Computed values

SrGa2Se4 in Cccm
functional: r2SCAN+rVV10
elastic compliance constant s<sub>11</sub> at T = 0 K: 11.3 1/TPa
elastic compliance constant s<sub>22</sub> at T = 0 K: 19.2 1/TPa
elastic compliance constant s<sub>33</sub> at T = 0 K: 18.5 1/TPa
elastic compliance constant s<sub>12</sub> at T = 0 K: -2.93 1/TPa
elastic compliance constant s<sub>13</sub> at T = 0 K: -2.53 1/TPa
elastic compliance constant s<sub>23</sub> at T = 0 K: -4.54 1/TPa

CaGe2O5 in Pbam
functional: r²SCAN
elastic compliance constant s<sub>11</sub> at T = 0 K: 5.78 1/TPa
elastic compliance constant s<sub>22</sub> at T = 0 K: 3.60 1/TPa
elastic compliance constant s<sub>33</sub> at T = 0 K: 3.46 1/TPa
elastic compliance constant s<sub>12</sub> at T = 0 K: -1.45 1/TPa
elastic compliance constant s<sub>13</sub> at T = 0 K: -0.97 1/TPa
elastic compliance constant s<sub>23</sub> at T = 0 K: -0.82 1/TPa

omega-phase titanium
functional: r²SCAN
elastic compliance sum S<sub>11</sub> + S<sub>12</sub> at 0 K: 7.44 1/TPa
elastic compliance constant s<sub>13</sub> at T = 0 K: -2.29 1/TPa
elastic compliance constant s<sub>33</sub> at T = 0 K: 5.54 1/TPa

bulk Janus 3R-molybdenum sulfide selenide
functional: r2SCAN+rVV10
elastic compliance sum S<sub>11</sub> + S<sub>12</sub> at 0 K: 3.98 1/TPa
elastic compliance constant s<sub>13</sub> at T = 0 K: -1.24 1/TPa
elastic compliance constant s<sub>33</sub> at T = 0 K: 23.5 1/TPa